crystal; symmetry; functional; result
RbAlGeSiO₆; I4₁/a, no. 88; r²SCAN; "unit cell volume 2552 Å³; number of atoms in the cell 160"
LiCrS2; P-3m1; LDA; unit-cell volume (Z = 1) 58.84 Å³
Eu-Cu-Al compound EuCu₂Al; R3̄m, no. 166; HSE12s; "conventional cell volume (hexagonal axes, Z = 3) 258.2 Å³; volume per atom 21.52 Å³"
Mn-Fe-Pt-Ni compound MnFePtNi; Imm2, no. 44; MACE-MPA-0 (machine-learned potential); "volume of the conventional unit cell 104.2 Å³; number of atoms in the cell 8"